r²SCAN+D3(BJ) gives RaMgPH in P3m1 (+1% biaxial strain in the (0001) plane) a wavenumber of the lowest-lying optical phonon at the Brillouin zone centre (negative if imaginary) of 125.5 1/cm, a relative permittivity ε_r (electronic contribution, averaged over directions) of 6.736, a mean long-wavelength refractive index of 2.595 and a refractive index difference n_e − n_o of -0.082.